DFT results

| formula | space group | theory | remark | energy difference ΔE with respect to the I-4m2 ordered configuration [meV/atom] |
|---|---|---|---|---|
| MgCd2Zn2O5 | C2221 | TPSS | doubtful: it includes the strain energy of another functional's geometry | -4.735 |